DFT results

- Mn2Ga5 (space group P4/mbm): GGA-PBEsol current-weighted carrier mean free path ℓ (300 K) 9.1 nm, current polarization (j_maj − j_min)/(j_maj + j_min) 70 %
- Fe6Si (space group R-3m): GGA-PBEsol current-weighted carrier mean free path ℓ (300 K) 5.5 nm, current polarization (j_maj − j_min)/(j_maj + j_min) 18 %
- Ni2Pt (space group Cmcm): GGA-PBEsol current-weighted carrier mean free path ℓ (300 K) 43 nm, current polarization (j_maj − j_min)/(j_maj + j_min) 68 %
- Mn3B4 (space group Immm): GGA-PBEsol current-weighted carrier mean free path ℓ (300 K) 3.2 nm, current polarization (j_maj − j_min)/(j_maj + j_min) -36 %